ordered Ga1.5Al0.5O3 (P-1, triclinic), Mg at the Al position; DFT-HSE06 (remark: further charges may be stable); transition level above valence band (0/-1): 0.71 eV; transition level below conduction band (0/-1): 3.92 eV
K3PaSn2S6 (potassium protactinium tin sulfide) (C2/m, monoclinic), K-on-Sn antisite; DD-RSH-CAM; transition level above valence band (0/-1): 0.02 eV; transition level below conduction band (0/-1): 2.63 eV
intermetallic Mg4IrBi (C2/c, monoclinic); DFT-r2SCAN; wavelength (dip in reflectance): 530 nm; reflectance (dip in reflectance): 44 %
Na2Mn(NH2)4 (P2_1/c, monoclinic), (10-1)-oriented surface, H-terminated, with H (out of NaNH), NH2 (out of NaN3H3), H, NaN2H (out of NaN3H3), NaN (out of NaNH) and Mn beneath; DFT-r2SCAN; outer atoms move out from slab middle (H): -0.12 Å
Pd8TeSe2 (C2/m, monoclinic); DFT-r2SCAN; interband ε2 (0.5 eV): 75; interband ε2 (0.75 eV): 53; interband ε2 (1 eV): 36; interband ε2 (1.25 eV): 28; interband ε2 (1.5 eV): 20; interband ε2 (2 eV): 16
ordered Sc3Sn0.5Ge0.5O2 (C2/m, monoclinic); DFT-PBEsol; computed band gap: 0.0 eV
intermetallic Ba2Ag (Amm2, orthorhombic); PET-OMat-S (machine-learned potential) (remark: without LO-TO splitting); highest zone-center phonon: 88 cm⁻¹
BaMgSi (barium magnesium silicide) (P4/nmm, tetragonal); HSE06 + spin-orbit coupling; undoped conductivity over relaxation time (300 K): 25 ×10¹⁸ per Ω m s; undoped conductivity over relaxation time (600 K): 26 ×10¹⁸ per Ω m s; undoped conductivity over relaxation time (900 K): 29 ×10¹⁸ per Ω m s